When H_i in LiPrO2 [P21/c] (in the growth limit that most favours this defect) is calculated with r2SCAN with HSE06 band edges, the formation energy for EF in the middle of the band gap is 0.86 eV.
When LaNi2GaGe [P4/nmm] is calculated with r²SCAN, the bulk modulus K is 116 GPa.